First-principles data

Cs₂SiF₆ (cesium fluorosilicate) (Fm3̄m, cubic) / PBE / unit cell volume: 744.3 Å³ / number of atoms in the cell: 36
YScSi (I4/mmm, tetragonal) / PBE / unit cell volume: 274.3 Å³ / number of formula units Z: 4
SrNiIn₄ (Cmcm, orthorhombic) / r2SCAN / unit-cell volume: 563.8 Å³ / number of formula units Z: 4
Mg₂Cd₃Se₃Te₂ (R3m, rhombohedral) / HSE06 / volume of the unit cell (hexagonal axes): 915.1 Å³ / number of formula units Z: 3
Hg₄SSeTe₂ (P3m1, trigonal) / PBE / unit cell volume: 525.6 Å³ / number of formula units Z: 2
La₃PO₃ (C2/m, monoclinic) / r2SCAN / unit cell volume: 579.6 Å³ / number of atoms in the cell: 28 / volume per atom: 20.70 Å³
TiMn₂ (P6₃/mmc, hexagonal) / PET-OMat (a learned potential that was trained on PBE), at its own relaxed structure and not DFT's / cell volume (Z = 4): 151.1 Å³
PrZn₃MnN₄ (P2/m, monoclinic) / r2SCAN / unit-cell volume (Z = 4): 443.9 Å³ / volume per atom: 12.33 Å³
Ge₉C₇ (P3m1, trigonal) / rev-vdW-DF2 / volume of the unit cell (16 atoms): 221.6 Å³
WSi₂ (tungsten disilicide) (Fddd, orthorhombic) / HSE06 / unit cell volume (Z = 8): 319.1 Å³
TbScO₃ (terbium scandate) (Pnma, orthorhombic) / LAK / conventional cell volume: 252.2 Å³ / number of formula units Z: 4
Mn₉Ga₇Ge₄ (P4mm, tetragonal) / r2SCAN / unit-cell volume (20 atoms): 301.6 Å³